Calculated properties

Task: estimate the DFT (PBEsol) result for Al$_{2}$PBi [P3m1, #156].
Answer: unit cell volume (12 atoms) 308.4 Å³

Q: What does MACE-MPA-0+D3(BJ) (machine-learned potential) give for LuAcO$_{2}$Se [C2/m, #12]?
A: The volume of the conventional unit cell is 377.6 Å³ and the number of atoms in the cell is 20.